[DFT (r2SCAN)] SrAu2O2 (strontium gold oxide) [No. 141]: splitting of the top two valence bands = 0.00 eV
[DFT (r2SCAN)] Ca-Ir-Ga compound Ca3IrGa3 [No. 12]: mean Bader atomic volume of calcium = 15.4 Å³, mean Bader atomic volume of iridium = 29.4 Å³, mean Bader atomic volume of gallium = 29.2 Å³
[r²SCAN+rVV10] C8H20N6NiS2 [P-1]: me* (2° from [101]) = 2.2 m₀, electron effective mass at 8° from the normal to the ac plane = 4.7 m₀, me* (20° from [10−1]) = 40 m₀
[r²SCAN+rVV10] Mn3PS8 [R-3m]: average on-site IFC (Mn) = 227 N/m, average on-site IFC (P) = 176 N/m, average on-site IFC (S) = 145 N/m
[DFT (r2SCAN)] Ti3Sn2O10 (titanium tin oxide) [No. 35], (110) face, terminated by 5 O over Ti4Sn, from the bulk band edges: VBM depth below vacuum = 7.8 eV
[DFT (r2SCAN)] Mg3Sc6Zr2Te14Se2 [R3m]: ΔHf = -1.3 eV per atom
[hybrid DFT (HSE06)] CrCoSi (chromium cobalt silicide) [No. 62]: calculated direct gap Eg^dir = 0.90 eV
[DFT-PBEsol] Al3InAsSb3 [No. 25]: ΔHf = -0.1 eV per atom